Computed values

| formula | space group | system | method | remark | result |
|---|---|---|---|---|---|
| MoW₂Al₆ | C222, No. 21 | - | DFT-LDA | - | N(E) within ~0.2 eV of EF 0.700 states/eV per atom |
| MoRu₂Al | P4/mmm, No. 123 | - | SCAN+rVV10 | - | N(E) within ~0.2 eV of EF 0.528 states/eV per atom; average Fermi velocity 5.314 10⁵ m/s |
| TiVN | P4/mmm, No. 123 | in the TiTaN lattice | PBEsol+SOC | - | N(E) within ~0.2 eV of EF 0.528 states/eV per atom; average Fermi velocity 2.364 10⁵ m/s |
| Rh₃Ag₂Sb | P3̄m1, No. 164 | (0001) in-plane biaxial strain of -2.4% | rMS-RPBEl | - | N(E) within ~0.2 eV of EF 0.832 states/eV per atom |
| YMn2Ge2 | I4/mmm | (100) surface, 7.8 Å film | DFT (PBEsol) | - | N(E) within ~0.2 eV of EF 0.670 states/eV per atom; spin polarisation in the vicinity of the Fermi level -15.86 %; highest spin magnetic moment among all atomic sites 2.816 Bohr magnetons |
| V₂Pd₅ | C2/c, No. 15 | (001) surface, 7.0 Å thick film | DFT (PBEsol) | - | N(E) within ~0.2 eV of EF 1.054 states/eV per atom; spin polarisation in the vicinity of the Fermi level 15.50 %; highest spin magnetic moment among all atomic sites 0.968 Bohr magnetons |
| BaPbNCl | Pmm2, No. 25 | pressurized to 6 GPa | DFT-LDA | - | N(E) within ~0.2 eV of EF 0.229 states/eV per atom; average Fermi velocity 4.751 10⁵ m/s |
| La3In3Si | Imm2 | - | mBEEF | doubtful: the average over energy may be far from the value at the Fermi level itself, and can even change the other way | N(E) within ~0.2 eV of EF 0.753 states/eV per atom |
| Hf₂B₃ | Cmcm, No. 63 | (100) surface, 6.9 Å thick film | DFT (PBEsol) | - | N(E) within ~0.2 eV of EF 0.525 states/eV per atom |
| InTe | Fm-3m | - | r2SCAN meta-GGA | - | N(E) within ~0.2 eV of EF 0.485 states/eV per atom; average Fermi velocity 9.345 10⁵ m/s |
| SrHfCu₄Al₂ | P6̄m2, No. 187 | - | HSE06 hybrid DFT | - | N(E) within ~0.2 eV of EF 0.353 states/eV per atom |
| V3Mn2Al2 | R-3m | (10-11) surface, 10.6 Å film | DFT (PBEsol) | - | N(E) within ~0.2 eV of EF 0.914 states/eV per atom; spin polarisation in the vicinity of the Fermi level -14.94 %; highest spin magnetic moment among all atomic sites 2.615 Bohr magnetons |
| La₃Hg₂Sn₄ | C2/m, No. 12 | - | HSEsol+SOC | - | N(E) within ~0.2 eV of EF 0.316 states/eV per atom |
| YPt₅ | F4̄3m, No. 216 | in the YAu₅ lattice | r2SCAN+SOC | - | N(E) within ~0.2 eV of EF 0.921 states/eV per atom |
| La₄In₂O | I4/mmm, No. 139 | - | HSE06 hybrid DFT | - | N(E) within ~0.2 eV of EF 0.407 states/eV per atom; Voigt–Reuss–Hill shear modulus 29.11 GPa; modulus of elasticity (Hill average) 74.53 GPa; elastic stiffness c11 111.7 GPa; elastic stiffness c12 39.09 GPa; elastic stiffness c13 33.41 GPa |
| La3Au4Sn2 | C2/m | (010) surface, 9.4 Å film | HSE03 | - | N(E) within ~0.2 eV of EF 0.396 states/eV per atom |
| SrLaAu2P2 | P-3m1 | - | DFT (PBEsol) | - | N(E) within ~0.2 eV of EF 0.371 states/eV per atom; Voigt–Reuss–Hill shear modulus 45.25 GPa; modulus of elasticity (Hill average) 115.5 GPa; elastic stiffness c11 178.7 GPa; elastic stiffness c12 73.83 GPa; elastic stiffness c13 47.56 GPa |
| In₂S | P6₃/mmc, No. 194 | - | DFT-LDA | doubtful | N(E) within ~0.2 eV of EF 0.353 states/eV per atom |
| Zr₄PtGa | I422, No. 97 | - | MS-B86bl | - | N(E) within ~0.2 eV of EF 1.037 states/eV per atom |
| Nd₂MnReGe₂ | P4̄m2, No. 115 | - | mTASK | doubtful | N(E) within ~0.2 eV of EF 0.740 states/eV per atom; spin polarisation in the vicinity of the Fermi level 41.89 %; highest spin magnetic moment among all atomic sites 3.891 Bohr magnetons |
| Nb₂GaP | R3̄m, No. 166 | in the Zr₂GaP lattice | DFT-LDA | - | N(E) within ~0.2 eV of EF 0.712 states/eV per atom; average Fermi velocity 3.526 10⁵ m/s |
| ScRhSi₃ | Cmmm, No. 65 | (100) surface, 3.9 Å thick film | r2SCAN meta-GGA | - | N(E) within ~0.2 eV of EF 0.569 states/eV per atom |
| CaRhP | P2₁3, No. 198 | (001) surface, 12.3 Å thick film | vdW-DF3-opt1 | - | N(E) within ~0.2 eV of EF 0.499 states/eV per atom |
| In₂SbTe | P4/mmm, No. 123 | - | HSE06 hybrid DFT | - | N(E) within ~0.2 eV of EF 0.276 states/eV per atom; average Fermi velocity 11.28 10⁵ m/s |